crystal	space group	method	plasma frequency [eV]	root-mean-square Fermi velocity [×10⁵ m/s]	λ × ρ0 [×10⁻¹⁶ Ω m²]	smallest principal plasma frequency [eV]	max. plasma freq. [eV]	ρλ along the most favorable axis [×10⁻¹⁶ Ω m²]
Mg7In12Ga intermetallic	R-3	r2SCAN meta-GGA	5.73	8.55	13.6	5.23	5.97	12.9